First-principles data

WSe2 (0001) with a KLaS2 (10-14) overlayer, coincidence cell 2 by r2SCAN+rVV10 -> work of separation 0.339 J/m², shortest distance across 3.44 Å, interface dipole -0.0896 eV